[PBE] LaNaO6Zr2 in Imm2, no. 44: unit cell volume (20 atoms) = 275.3 Å³, volume per atom = 13.77 Å³
[WC] CoCuAl2 in I4/mmm: unit cell volume (16 atoms) = 194.2 Å³
[SevenNet-0 (machine-learned potential)] Pb2ZrTiO6 in P4mm: unit cell volume = 143.7 Å³, number of atoms in the cell = 10, volume per atom = 14.37 Å³
[MACE-MPA-0+D3(BJ) (machine-learned potential)] ZrSe2 in P-3m1: unit cell volume (Z = 1) = 73.70 Å³, volume per atom = 24.57 Å³